{"compound": "NbW3O8", "space_group": "P1", "method": "DFT-r2SCAN", "ρ_calc [g cm⁻³]": 9.49, "crystal binding energy relative to isolated atoms [eV atom⁻¹]": 6.67, "electronic DOS g(E_F) [per eV per atom]": 0.247}
{"compound": "BaBe2N2", "space_group": "#140", "method": "DFT-r2SCAN", "ρ_calc [g cm⁻³]": 4.53, "decomposition energy (negative if stable) [meV per atom]": -109, "crystal binding energy relative to isolated atoms [eV atom⁻¹]": 4.99}
{"compound": "V2BO4", "space_group": "#62", "method": "DFT-r2SCAN", "ρ_calc [g cm⁻³]": 4.52, "decomposition energy (negative if stable) [meV per atom]": 11, "crystal binding energy relative to isolated atoms [eV atom⁻¹]": 6.41, "electronic DOS g(E_F) [per eV per atom]": 0.21}
{"compound": "NaMg2B2", "space_group": "#194", "method": "DFT-r2SCAN", "ρ_calc [g cm⁻³]": 1.96, "decomposition energy (negative if stable) [meV per atom]": 76, "crystal binding energy relative to isolated atoms [eV atom⁻¹]": 3.41, "electronic DOS g(E_F) [per eV per atom]": 0.24}
{"compound": "Li5Nd4LuSe2S8", "space_group": "P-1", "method": "DFT-r2SCAN", "ρ_calc [g cm⁻³]": 4.48, "decomposition energy (negative if stable) [meV per atom]": 23}
{"compound": "K2PdF6", "space_group": "P-3m1", "method": "r²SCAN+rVV10", "ρ_calc [g cm⁻³]": 3.94, "decomposition energy (negative if stable) [meV per atom]": -121, "crystal binding energy relative to isolated atoms [eV atom⁻¹]": 3.66}
{"compound": "Zr2Pt", "space_group": "#140", "method": "DFT-r2SCAN", "ρ_calc [g cm⁻³]": 10.29, "crystal binding energy relative to isolated atoms [eV atom⁻¹]": 6.51, "electronic DOS g(E_F) [per eV per atom]": 0.987}
{"compound": "KSrSb", "space_group": "#129", "method": "DFT-r2SCAN", "ρ_calc [g cm⁻³]": 3.11, "crystal binding energy relative to isolated atoms [eV atom⁻¹]": 2.67}
{"compound": "LiAgAl2S4", "space_group": "#31", "method": "DFT-r2SCAN", "ρ_calc [g cm⁻³]": 3.01, "crystal binding energy relative to isolated atoms [eV atom⁻¹]": 4.11}
{"compound": "La2Pt2In", "space_group": "#127", "method": "DFT-r2SCAN", "ρ_calc [g cm⁻³]": 10.49, "decomposition energy (negative if stable) [meV per atom]": 10, "crystal binding energy relative to isolated atoms [eV atom⁻¹]": 5.49, "electronic DOS g(E_F) [per eV per atom]": 0.63}
{"compound": "Cs6V2Br5F7", "space_group": "P4/mmm", "method": "r²SCAN+U", "ρ_calc [g cm⁻³]": 4.45, "decomposition energy (negative if stable) [meV per atom]": 36}
{"compound": "BAlN2", "space_group": "#26", "method": "DFT-PBEsol", "ρ_calc [g cm⁻³]": 3.396, "mean nearest-neighbor separation [Å]": 1.657, "unit-cell parameter a [Å]": 2.817, "lattice parameter b [Å]": 5.014, "lattice parameter c [Å]": 4.556, "mean bond length between the B site and its 4 nearest neighbours [Å]": 1.620}